First-principles data

Al6 La2 Pd1 (P-3m1), (10-10) surface plane, 10.5-Å-thick slab; r2SCAN+SOC (remark: doubtful: it includes the strain energy of another functional's geometry); surface energy γ 0.9 J/m^2
Al1 Ga8 Pd6 (R-3), (0001) surface plane, 10.3-Å-thick slab; BLYP (remark: doubtful: it includes the strain energy of another functional's geometry); surface energy γ 0.7 J/m^2
OsIr3 (Pm-3m), (221) surface; DFT-r2SCAN; surface energy γ 3.0 J/m^2
Na1 Se2 Si1 (P2/c), (10-1) surface plane; r2SCAN+rVV10 (remark: may be polar); surface energy γ 0.6 J/m^2
F6 Ga1 In1 Mn1 (P312), (2-1-14) surface plane, top layer F, then MnInGaF4; r2SCAN+U; surface energy γ 0.2 J/m^2
ordered NaCl0.8Br0.2 (C2/m), (110) surface plane, 7.6-Å-thick slab; r2SCAN+D4; surface energy γ 0.5 J/m^2
Al4 Be1 Ni1 O8 (R-3m), (01-15) surface plane; r2SCAN+U (remark: may be polar); surface energy γ 1.7 J/m^2
Dy4 Mg1 S7 (Cm), (31-1) surface plane; r2SCAN+rVV10; surface energy γ 0.8 J/m^2
Au2 Ba1 (I41/amd), (100) surface plane, 8.9-Å-thick slab; DFT-r2SCAN; surface energy γ 0.7 J/m^2
ordered Ga0.4Al0.6 (R-3m), (10-14) surface plane; DFT-r2SCAN; surface energy γ 0.7 J/m^2
Ba1 Cd3 Li1 Sb4 Y1 (P21/m), (102) surface plane; DFT-r2SCAN; surface energy γ 0.5 J/m^2
Ir1 Rh2 Ta3 (P4/mmm), (101) surface plane, 11.0-Å-thick slab; HISS (remark: doubtful: it includes the strain energy of another functional's geometry); surface energy γ 2.9 J/m^2
Ga1 N1 Ti2 (P63/mmc), (10-11) surface plane, top layer a half-occupied layer of N, then Ga; DFT-r2SCAN; surface energy γ 2.0 J/m^2
C2 Ga1 V3 (P63/mmc), (10-11) surface plane; DFT-PBEsol; surface energy γ 2.4 J/m^2
Na2MgSc2Te5 (P3m1), (01-12) surface; r2SCAN+rVV10; surface energy γ 0.5 J/m^2
Be2 Ge1 P4 Si1 (I-4), (100) surface plane; DFT-r2SCAN; surface energy γ 1.2 J/m^2